Calculated properties

Task: estimate the the study of doping limits (r2SCAN+rVV10, against HSE06's band edges) result for trigonal MgHg$_{2}$Te$_{3}$ (P3m1, #156).
Answer: p-type doping limit above the VBM -0.10 eV and n-type doping limit (E$_{CBM}$ − E$_{F}$) -0.41 eV